1. ZnMn3O7 (#148): r2SCAN+U+rVV10 shear modulus μ 50.9 GPa, E-modulus 134 GPa, Poisson's ratio (μ) 0.31, crystallographic density Dx 4.91 g cm⁻³, bulk modulus under hydrostatic loading 103 GPa, universal elastic anisotropy index 6.8
2. Y2MnPt9 (#123): r²SCAN unscreened plasma frequency 4.31 eV, r.m.s. Fermi speed 3.87 ×10⁵ m/s, electrical resistivity times electron MFP 11.9 ×10⁻¹⁶ Ω m², min. plasma freq. 3.49 eV, ħω_p (max) 4.67 eV, product of bulk resistivity and mean free path (ρ0λ) along the optimal axis 10.2 ×10⁻¹⁶ Ω m²
3. K3Sc3US8 (#166): r2SCAN+rVV10 net spin moment 0.00 Bohr magnetons per atom
4. indium β-alumina (InAl11O17), under biaxial strain of -1% in the (10-10) plane: PET-OMat-S (machine-learned potential) mean atomic volume 10.9 Å³ per atom
5. Sc2GeN (P63/mmc): r²SCAN C11 239 GPa, C12 69.5 GPa, C13 76.4 GPa, C33 259 GPa, C44 92.8 GPa
6. TiCoNi2 (#123): r²SCAN mean atomic volume 11.4 Å³ per atom
7. KIrIO6 (#149): r²SCAN net spin moment 0.11 Bohr magnetons per atom
8. Ag2Au2In (#15): r²SCAN heat of formation -0.13 eV atom⁻¹
9. BaMnP2Se8 (#147): r2SCAN+rVV10 5d-projected local density of states at the Fermi level per eV per barium atom 0.024, 3d-projected local density of states at the Fermi level per eV per manganese atom 0.13, 3p-projected local density of states at the Fermi level per eV per phosphorus atom 0.010, 4p-projected local density of states at the Fermi level per eV per selenium atom 0.095
10. CsRb4H5 (#71): r2SCAN+rVV10 shifted to the HSE06 gap absorption threshold for vertical transitions at α = 1 μm⁻¹ 3.63 eV, calculated offset of the absorption onset above the band gap 0.02 eV, absorption threshold for vertical transitions at α = 10 μm⁻¹ 4.10 eV, direct contribution to the absorption coefficient at 589 nm 0.00 per μm, photovoltaic efficiency limit of a 0.5 μm film from direct optical transitions 0.8 %
11. BaMoO3 (110) [Pm-3m]/ThIr5 (10-10) [P6/mmm]: r2SCAN+rVV10 interface separation energy 2.12 J/m², shortest nearest-neighbour distance across the interface 2.04 Å, ΔΦ (film relative to the substrate) -0.0383 eV
12. Cu2InAlTe4 (#82), iron atom occupying a copper lattice site (Fe_Cu): the study of a defect (r2SCAN+rVV10, along one configuration coordinate) full width at half height of the defect luminescence band at 300 K 0.17 eV
13. Na2SrMgBi2 (#26): r2SCAN+rVV10 C11 57.8 GPa, C12 19.0 GPa, C13 16.4 GPa, C22 47.2 GPa, C23 15.0 GPa, C33 54.2 GPa
14. TaNi2S2 bilayer: r2SCAN+rVV10 (remark: this method failed a lab check: work of separation) separation work 0.383 J/m²
15. AgGe2SbTe4 (Fmm2): r2SCAN+rVV10 absorption cross section per unit volume of a small sphere in water from 400 to 700 nm 8.9 μm²/μm³, absorption cross section per unit volume of a small sphere in water from 700 to 1350 nm 1.8 μm²/μm³
16. Ca2BiSb2 (P4/mbm): r2SCAN+rVV10 3d-projected local density of states at the Fermi level per eV per calcium atom 0.25, 6s-projected local density of states at the Fermi level per eV per bismuth atom 0.076, 6p-projected local density of states at the Fermi level per eV per bismuth atom 0.23, 5s-projected local density of states at the Fermi level per eV per antimony atom 0.015, 5p-projected local density of states at the Fermi level per eV per antimony atom 0.86